[r2SCAN+rVV10 with HSE06 band edges] AgCd2InS4 (I-42m, tetragonal), point defect V_S, in the growth environment that most promotes this defect: formation energy (charge +2, Fermi level at VBM) = 0.95 eV, formation energy (charge 0, Fermi level at VBM) = 2.04 eV, formation energy (charge -1, Fermi level at VBM) = 4.13 eV, formation energy (charge -2, Fermi level at VBM) = 6.43 eV
[r2SCAN+rVV10 with HSE06 band edges] Ag2GaAlTe4 (I-4), F on Te's site, in the growth that favours it most: formation energy (charge +1, Fermi level at VBM) = 1.76 eV, formation energy (charge 0, Fermi level at VBM) = 2.56 eV, formation energy (charge -1, Fermi level at VBM) = 3.12 eV